[r²SCAN+SOC] monoclinic tungsten trioxide [P2₁/c, monoclinic], mobile holes (h⁺): Seebeck coefficient (1e+18 cm⁻³ doping, 300 K) = 734 μV/K, Seebeck coefficient (1e+19 cm⁻³ doping, 300 K) = 536 μV/K, Seebeck coefficient (1e+20 cm⁻³ doping, 300 K) = 338 μV/K, Seebeck coefficient (1e+21 cm⁻³ doping, 300 K) = 150 μV/K
[r²SCAN+SOC] Ag2ZnGeSe4 [I-4], holes (remark: The undoped crystal's own electrons and holes change the coefficient by 10 μV/K or more up to 10¹⁹ per cm³ at 900 K, and the second set's often at heavier doping and lower temperature too. Those values, of which some even have their sign reversed, hang on the gap, and on giving electrons and holes the same relaxation time. r2SCAN usually makes a gap too narrow. HSE06 gives these bands a gap of 1.23 eV): Seebeck coefficient (1e+18 cm⁻³ doping, 300 K) = 450 μV/K, Seebeck coefficient (1e+19 cm⁻³ doping, 300 K) = 266 μV/K, Seebeck coefficient (1e+20 cm⁻³ doping, 300 K) = 137 μV/K, Seebeck coefficient (1e+21 cm⁻³ doping, 300 K) = 67 μV/K
[HSE06] NdCsS₂ [R-3m, rhombohedral], mobile holes (h⁺): Seebeck coefficient (1e+18 cm⁻³ doping, 300 K) = 578 μV/K, Seebeck coefficient (1e+19 cm⁻³ doping, 300 K) = 382 μV/K, Seebeck coefficient (1e+20 cm⁻³ doping, 300 K) = 197 μV/K, Seebeck coefficient (1e+21 cm⁻³ doping, 300 K) = 90 μV/K
[HSE06+SOC] Zn₈TeSe₇ [F-43m, cubic], n-type conduction: Seebeck coefficient (1e+18 cm⁻³ doping, 300 K) = -242 μV/K, Seebeck coefficient (1e+19 cm⁻³ doping, 300 K) = -87 μV/K, Seebeck coefficient (1e+20 cm⁻³ doping, 300 K) = -23 μV/K